Simulation summary

| formula | symmetry | functional | result |
|---|---|---|---|
| SrHfP2O8 | P-3 | BLYP | unit-cell volume 178.0 Å³; number of formula units Z 1; volume per atom 14.83 Å³ |
| CdHg2ZnTe4 | P3m1 | DFT (LDA) | unit-cell volume 255.0 Å³; number of formula units Z 1 |
| MnZnSi | I4/mmm | optB86b-vdW | unit-cell volume (Z = 4) 161.6 Å³ |
| KBa2Bi2O7 | I4/mmm | DFT-r2SCAN | unit-cell volume (24 atoms) 405.6 Å³ |
| AlSi | Pmma | DFT-r2SCAN | unit-cell volume 1449 Å³; number of atoms in the cell 80 |
| NaCrSi2O6 | C2/c | DFT-PBE | unit-cell volume 433.6 Å³; number of formula units Z 4 |
| SrN | C2/m | DFT-r2SCAN | unit-cell volume (Z = 8) 341.9 Å³ |
| Sc2NBr2 | R-3m | rev-vdW-DF2 | unit-cell volume (hexagonal axes, 15 atoms) 282.8 Å³; volume per atom 18.85 Å³ |